CaPbS2 (space group #166) was studied in DFT (PBEsol), where its cell volume V (hexagonal axes) equals 290.5 Å³, its number of atoms in the cell equals 12 and its volume per atom equals 24.21 Å³.

B4Ti3V (space group #8) was studied in DFT (PBEsol) (remark: doubtful: it relaxed to a cell whose proportions differ from the given one's by over 8%), where its cell volume V equals 159.5 Å³, its number of atoms in the cell equals 16 and its volume per atom equals 9.969 Å³.

Within DFT (PBE), Pb2TeS (space group P4/mmm) is found to have a cell volume V (4 atoms) of 126.6 Å³.

CdMg3Te4 (space group Cm) was studied in PET-OMat-S (machine-learned potential), where its cell volume V equals 559.8 Å³, its number of atoms in the cell equals 16 and its volume per atom equals 34.99 Å³.

Co3PdSi4 (space group #146) was studied in DFT (PBEsol), where its cell volume V (hexagonal axes, 24 atoms) equals 272.7 Å³ and its volume per atom equals 11.36 Å³.

Within revPBE, CoGe3La (space group #107) is found to have a cell volume V (Z = 2) of 192.6 Å³.

Cu6Hf3Ti (space group #38) was studied in DFT (r2SCAN), where its cell volume V equals 301.9 Å³ and its number of atoms in the cell equals 20.

Within DFT (LDA), zincite (zinc oxide) is found to have a cell volume V (Z = 2) of 44.89 Å³.

Cs4Ta2Ni3Zn2As7 (space group P-4m2) was studied in r2SCAN+rVV10, where its cell volume V equals 934.2 Å³ and its number of atoms in the cell equals 36.

Within r2SCAN0, B2 thallium(I) chloride is found to have a cell volume V of 56.66 Å³, a number of atoms in the cell of 2 and a volume per atom of 28.33 Å³.

Within DFT (r2SCAN), Be4Se5Zn (space group #160) is found to have a cell volume V (hexagonal axes, Z = 6) of 1097 Å³ and a volume per atom of 18.29 Å³.

Hf4C3N (space group Pm-3m) was studied in DFT (PBE), where its cell volume V (8 atoms) equals 98.56 Å³.

Te2Y3 (space group #166) was studied in r2SCAN+rVV10, where its cell volume V (hexagonal axes, Z = 3) equals 460.9 Å³.

Within DFT (r2SCAN), LiS4Ti2 (space group #12) is found to have a cell volume V of 252.1 Å³ and a number of formula units Z of 2.

Within hybrid DFT (HSE06), MnGe7O16 (space group Cmmm) is found to have a cell volume V of 444.5 Å³, a number of formula units Z of 2 and a volume per atom of 9.260 Å³.

HfO8V3 (space group #47) was studied in SevenNet-l3i5 (machine-learned potential), where its cell volume V (Z = 1) equals 131.0 Å³.

Ga2HfS6Zn (space group #2) was studied in r2SCAN+rVV10, where its cell volume V equals 1671 Å³ and its number of formula units Z equals 8.

Hf2Ni12P7 (space group #174) was studied in DFT (r2SCAN), where its cell volume V equals 245.1 Å³, its number of formula units Z equals 1 and its volume per atom equals 11.67 Å³.

Mg2LaYZn4In2 (space group C222) was studied in hybrid DFT (HSE06), where its cell volume V equals 441.1 Å³, its number of formula units Z equals 2 and its volume per atom equals 22.06 Å³.

Within DFT (r2SCAN), AgAuC2N2S2 (space group #9) is found to have a cell volume V of 603.6 Å³ and a number of atoms in the cell of 32.

Within DFT (PBEsol), lithium nitrate (LiNO3) (space group #167) is found to have a cell volume V (hexagonal axes, 30 atoms) of 283.4 Å³.

Within r2SCAN+rVV10, MoHg7SbP12 (space group P-3) is found to have a cell volume V of 948.4 Å³ and a number of formula units Z of 2.

bismuth sodium titanate (NaBiTi2O6) (space group #44) was studied in SCAN+rVV10, where its cell volume V equals 227.7 Å³ and its number of atoms in the cell equals 20.

HfO8P2Sr (space group #147) was studied in vdW-DF3-opt1 (remark: doubtful: this method may have relaxed the cell to another structure than the given one), where its cell volume V (12 atoms) equals 160.1 Å³ and its volume per atom equals 13.34 Å³.

Within DFT (r2SCAN), filled skutterudite Ru4Sb12Sr is found to have a cell volume V (Z = 2) of 818.7 Å³ and a volume per atom of 24.08 Å³.

Within r2SCAN+D4, UO2Br2 (space group Cmmm) is found to have a cell volume V of 257.7 Å³ and a number of formula units Z of 2.

Mg2Pd2Si (space group #15) was studied in DFT (r2SCAN), where its cell volume V equals 335.0 Å³, its number of atoms in the cell equals 20 and its volume per atom equals 16.75 Å³.

Within MACE-MPA-0 (machine-learned potential), Cr4Fe (space group #12) is found to have a cell volume V (Z = 2) of 117.6 Å³.

F3HgSr (space group #161) was studied in DFT (PBEsol), where its cell volume V (hexagonal axes, 30 atoms) equals 563.1 Å³.

Within DFT (r2SCAN), AlB3CoHO8 (space group #42) is found to have a cell volume V of 791.8 Å³, a number of atoms in the cell of 112 and a volume per atom of 7.070 Å³.

Within r2SCAN+SOC, MoNi5 (space group #65) is found to have a cell volume V of 134.5 Å³ and a number of formula units Z of 2.

AlNb3W2 (space group #123) was studied in r2SCAN+SOC, where its cell volume V equals 101.1 Å³ and its number of atoms in the cell equals 6.